## TaNbW2BC (P1, no. 1)
PBEsol results
volume: 13.2 A^3/atom

## ordered Ca2CuSb0.5As0.5Bi (Cm, no. 8)
PBEsol results
volume: 25.8 A^3/atom

## MgRuIn (Amm2, no. 38)
vdW-DF3-opt1 results
volume: 16.8 A^3/atom

## Zr4PdAg (Cmmm)
r2SCAN+SOC results
volume: 20.7 A^3/atom

## ordered HfI1.5Br1.5 (P-62m, no. 189)
r2SCAN+rVV10 results
volume: 34.9 A^3/atom

## SrNiRhP2 (I-4m2, no. 119)
r²SCAN results
volume: 17.8 A^3/atom

## Y3IrAl3Ge2 (P-62m, no. 189)
r²SCAN results
volume: 19.7 A^3/atom

## B3As2Sb (Imm2, no. 44), (010) in-plane biaxial strain of +2.4%
r²SCAN results
volume: 15.7 A^3/atom